Calculated properties

Compound  Space group  Theory  Result
LaAlGe2  Cmcm  r2SCAN  magnitude of CQ(Al) 2.86 MHz; max. NQR freq. (Al) 0.857 MHz
La2MnRh4Ge3  P-4m2  r2SCAN  magnitude of CQ(Mn) 17.6 MHz; max. NQR freq. (Mn) 5.27 MHz
BaAgMnCl6  P-31c, #163  r2SCAN+U+rVV10  magnitude of CQ(Cl) 28.3 MHz; max. NQR freq. (Cl) 14.5 MHz
La2Ni4GaGe3  P-4m2, #115  r2SCAN  magnitude of CQ(Ga) 22.9 MHz; max. NQR freq. (Ga) 11.5 MHz
Ru2PdZn9  P4/mmm, #123  r2SCAN  magnitude of CQ(Pd) 13.0 MHz; max. NQR freq. (Pd) 3.89 MHz
Hf2TiAuC  P4/mmm  r2SCAN  magnitude of CQ(Ti) 81.7 MHz; max. NQR freq. (Ti) 17.5 MHz; zz component of the C electric-field-gradient tensor in its principal axis system -0.19 ×10²¹ V/m²; ηQ(C) 0.00
molybdenite (MoS2)  P63/mmc, #194  r2SCAN+rVV10  magnitude of CQ(S) 9.41 MHz; max. NQR freq. (S) 4.70 MHz
Ag3ScCl6  R-3, #148  r2SCAN  magnitude of CQ(Cl) 11.0 MHz; max. NQR freq. (Cl) 6.32 MHz
Sc4Ga2S  C2/m, #12  r2SCAN  magnitude of CQ(S) 2.11 MHz; max. NQR freq. (S) 1.15 MHz
SrRh2Zn2B  P4/mmm, #123  r2SCAN  magnitude of CQ(B) 1.71 MHz; max. NQR freq. (B) 0.855 MHz
V2W3Mo2  C2/m  r2SCAN  magnitude of CQ(Mo) 0.915 MHz; max. NQR freq. (Mo) 0.243 MHz
HfMnSi  Pnma, #62  r2SCAN  magnitude of CQ(Mn) 12.3 MHz; max. NQR freq. (Mn) 3.27 MHz; zz component of the Si electric-field-gradient tensor in its principal axis system 1.11 ×10²¹ V/m²; ηQ(Si) 0.63